## Pd2S3 in No. 59, ultrathin sheet, number of layers: 1
r2SCAN+D3(BJ) results
cleavage energy: 0.31 J/m2